Calculated properties

compound; space group; method; result
FeOCl-type zirconium nitride bromide; -; r²SCAN+rVV10; "density 4.76 g/cm³; energy above competing phases 42 meV/atom; cohesive energy 5.97 eV/atom"
Zr3MnOs2; P4/mmm, No. 123; r2SCAN meta-GGA; "density 10.98 g/cm³; energy above competing phases 50 meV/atom; cohesive energy 6.50 eV/atom; states at Fermi level 0.66 per eV per atom"
NbCoRuBe; F-43m, No. 216; r2SCAN meta-GGA; "density 8.61 g/cm³; cohesive energy 5.56 eV/atom; states at Fermi level 0.09 per eV per atom"
LiCrMoCl7; Pc, No. 7; r2SCAN meta-GGA; "density 2.45 g/cm³; cohesive energy 3.48 eV/atom"